Computed values

At the r2SCAN meta-GGA level, InIrLa₃ in Cmmm, #65 shows a maximum ρλ over the transport axes of 55.6 ×10⁻¹⁶ Ω m². At the r2SCAN meta-GGA level, GaIr₂Ti₃ in P4/mmm, #123 shows a distance between the nearest titanium and iridium atoms of 2.65 Å and a distance between the nearest titanium and gallium atoms of 2.87 Å. According to r2SCAN meta-GGA, amorphous Fe₇₇B₁₃Mo₁₀ alloy (remark: a learned potential made the glass; this method failed its lab check) has a lattice thermal conductivity at room temperature of 0.89 W m-1 K-1. At the DFT (PBEsol) level, the (101) surface of Ti5Co3Al2 in P4/mmm (11.3 Å film) (remark: doubtful: two programs disagree under PBEsol) shows an electronic DOS in a window of about ±0.2 eV centered on the Fermi energy of 0.993 states/eV per atom. At the r2SCAN meta-GGA level, a (101)-oriented surface of AgBaSF in P4/nmm, #129 (outermost layer Ba, subsurface AgF) shows an outward shift δz of outer Ba atoms with respect to mid-slab of -0.17 Å. According to DFT (PBEsol), In₂Ni in I4/mcm, #140 has a density ρ of 8.833 g/cm^3, a ⟨d_NN⟩ of 2.701 Å, a lattice parameter along the a axis of 6.339 Å, a cell parameter along the c axis of 5.395 Å and an average of the 10 shortest interatomic distances from the Ni site of 2.702 Å. At the DFT (PBEsol) level, a (001)-oriented surface of NaCl-type yttrium monoselenide (film thickness 5.7 Å) shows a surface energy γ of 0.46 J m⁻². According to HSE06 hybrid DFT, Ba2SrIn2As4 in C2/m has an optical dielectric constant of 10.0, a refractive index n of 3.17, an optical birefringence of 0.358, an electronic zero-frequency reflectivity R(0) of 0.270 and an electronic polarisability of 48.1 Å³ per formula unit. According to r2SCAN meta-GGA, InGeO₃ in C2/c, #15 has a stiffness coefficient c11 of 150 GPa, a stiffness coefficient c12 of 81.8 GPa, a stiffness coefficient c13 of 61.9 GPa, a stiffness coefficient c22 of 155 GPa, a stiffness coefficient c23 of 67.3 GPa and a stiffness coefficient c33 of 165 GPa. At the r2SCAN meta-GGA level, GaTa₃Si in Cmmm, #65 shows an atomic volume of 16.0 Å3/atom. At the r2SCAN meta-GGA level, iron disilicide in Fm3̄m, #225 shows a real permittivity ε′ at 633 nm of -9.8 and an imaginary permittivity ε″ at 633 nm of 7.8. At the r2SCAN+U level, OsCr₂KO₆ in P6₃22, #182 (remark: the magnetic order is undecided) shows a magnetic moment per atom of 0.00 μ_B/atom. According to r2SCAN+rVV10, a (001)-oriented surface of Sr₃SbP in Pnma, #62 (outermost layer 2 Sr, subsurface Sr) has an outward shift δz of outer Sr atoms with respect to mid-slab of -0.36 Å. According to r2SCAN meta-GGA, VBiSrO₅ in P1̄, #2 has an atomic volume of 15.9 Å3/atom. According to r2SCAN+rVV10, AlPdSrBa in R3m, #160 has a spectral width of the hyperbolic regime of 0.00 eV and a mean ε2 over 800–2500 nm (interband only, no Drude term) of 32. At the r2SCAN+U+rVV10 level, TiNa₂CsBr₆ in P1, #1 shows a magnetic moment per atom of 0.10 μ_B/atom. At the r2SCAN+SOC level, holes in the valence band of BeZnS₂ in Cm, #8 shows a S (300 K, doping 1e+18 cm⁻³) of 487 uV/K, a S (300 K, doping 1e+19 cm⁻³) of 292 uV/K, a S (300 K, doping 1e+20 cm⁻³) of 124 uV/K and a S (300 K, doping 1e+21 cm⁻³) of 63 uV/K. At the r2SCAN meta-GGA level, AgCa₃Sr in Cm, #8 shows a mean Sr Bader volume of 28.8 Å^3, a mean Ca Bader volume of 32.5 Å^3 and a mean Ag Bader volume of 64.7 Å^3. According to PET-OMat-S (machine-learned potential), Sn₂Ge₇Si₃ in P3m1, #156 (+4.5% shear deformation between [11̄00] and [112̄0]) has a min. optical phonon freq. at Γ (imag. as negative) of 34.68 cm-1. According to r2SCAN meta-GGA, Mg2Cu3Zn in R-3m has a bulk modulus B of 98 GPa. At the r2SCAN meta-GGA level, Na₄MgS₆C₆N₆ in P3̄1c, #163 shows a zz component of the N electric-field-gradient tensor in its principal axis system of -3.76 ×10²¹ V/m², an EFG asymmetry (N) of 0.18, a magnitude of the N quadrupole coupling constant of 1.86 MHz, a position of the highest-frequency peak in the nitrogen NQR spectrum of 1.48 MHz, a zz component of the S electric-field-gradient tensor in its principal axis system of 21.4 ×10²¹ V/m² and an EFG asymmetry (S) of 0.10. At the r2SCAN+U level, Sn₂CoBa₃O₉ in P3̄m1, #164 shows a single-axis rms displacement u_rms (Ba, 298 K) of 0.076 Å, a single-axis rms displacement u_rms (Co, 298 K) of 0.076 Å, a single-axis rms displacement u_rms (Sn, 298 K) of 0.053 Å and a single-axis rms displacement u_rms (O, 298 K) of 0.087 Å. At the HISS level, a Ge_N center in chalcopyrite-type CuPN₂ (5% Ge-doped) shows a computed ε(lowest unoccupied) − ε(highest occupied) of 1.137 eV, a total spin moment per cell of 1 μ_B and a largest local magnetic moment (spin contribution) of 0.163 μ_B. According to r2SCAN meta-GGA, AlPt₆Mg in P4/mmm, #123 has a maximum ρλ over the transport axes of 9.01 ×10⁻¹⁶ Ω m².